Al replacing Ge or Si at the interface of SiO₂ grown on Si₀.₇₅Ge₀.₂₅(001) (incorporated dose: 1.66x10^14 at/cm2) was studied in HSE06 hybrid DFT (remark: includes band bending; an idealized interface; this method failed its lab check), where its electron potential energy step due to the dopant, SiO₂ side minus Si₀.₇₅Ge₀.₂₅ side equals 0.73 eV.
Within r2SCAN meta-GGA, As replacing Ge or Si at the interface of SiO₂ grown on Si₀.₅Ge₀.₅(001) (incorporated dose: 1.62x10^14 at/cm2) (remark: includes band bending; an idealized interface; this method failed its lab check) is found to have an electron potential energy step due to the dopant, SiO₂ side minus Si₀.₅Ge₀.₅ side of -0.63 eV.